Calculated properties

Si2N2O (Cmc21), interstitial H next to interstitial H
functional: DFT (r2SCAN)
remark: the host may rearrange around H_i–H_i(-2)
metastable (-1/-2) CTL above the VBM: 3.61 eV

α-MnAs (P63/mmc)
functional: DFT (r2SCAN)
shear modulus μ: 45 GPa
elastic modulus (E): 111 GPa

KUVO6 (P21/c)
functional: DFT (r2SCAN)
E above hull: 0.0 meV atom⁻¹
cohesive energy per atom: 6.03 eV atom⁻¹
mass per unit volume: 4.92 g/cm^3
formation enthalpy with spin-orbit coupling: -2.932 eV atom⁻¹

SnSrTeO6 (P312), tellurium vacancy
functional: r²SCAN with HSE06 band edges
(+3/+2) CTL above the VBM: 0.81 eV
(+3/+2) CTL below the CBM: 3.79 eV
(+2/+1) CTL above the VBM: 2.00 eV
(+2/+1) CTL below the CBM: 2.59 eV
(-1/-2) CTL above the VBM: 3.52 eV
(-1/-2) CTL below the CBM: 1.08 eV

Cu3O (P-31m)
functional: r²SCAN-L
mean density of states in a window of roughly ±0.2 eV centred on EF: 0.227 states/eV per atom

TcYB2 (Pnma)
functional: DFT (r2SCAN)
cell volume per atom: 12.6 Å³ per atom

CsHIF7 (P-1)
functional: DFT (r2SCAN)
effective hole mass 9° away from the [101] direction: 19 m_e

SnCoSe3 (P2_1/m)
functional: r²SCAN+rVV10
lightness (L*): 75
color coordinate a*: -1
CIE b*: 6
colour coordinate C* (CIELAB): 6

Tm2Tl3SbS6 (C2/m)
functional: r²SCAN+rVV10
remark: 4f levels left out
E above hull: 11 meV atom⁻¹
mass per unit volume: 6.97 g/cm^3
formation enthalpy with spin-orbit coupling: -1.255 eV atom⁻¹

SrCuTe2O6 (C2/c), T = 600 K
functional: DFT (r2SCAN)
lattice thermal conductivity κL: 1.4 W/m-K
monoisotopic lattice thermal conductivity: 1.4 W/m-K
phonon thermal conductivity for a grain size of 100 nm: 1.2 W/m-K
phonon thermal diffusivity Dph: 0.58 mm²/s
isochoric heat capacity Cv: 2.34 MJ/(m³ K)
heat-capacity-weighted anharmonic linewidth-to-frequency ratio in percent: 6.0

BiCa4SbO (I4mm)
functional: r²SCAN + spin-orbit coupling
remark: The undoped crystal's own electrons and holes change the coefficient by 10 μV/K or more up to 10¹⁸ per cm³ at 900 K, and the second set's often at heavier doping and lower temperature too. Those values hang on the gap, and on giving electrons and holes the same relaxation time. r2SCAN usually makes a gap too narrow. HSE06 gives these bands a gap of 1.09 eV
thermopower S (undoped, a direction, 600 K): -134 μV/K
thermopower S (undoped, a direction, 900 K): -96 μV/K
undoped c-axis Seebeck coefficient at 600 K: 245 μV/K
undoped c-axis Seebeck coefficient at 900 K: 209 μV/K

La3NiPt2Zn3 (P-62m)
functional: DFT (r2SCAN)
DOS at EF with SOC: 0.69 per eV per atom
cohesive energy per atom with spin-orbit coupling (SOC): 4.18 eV atom⁻¹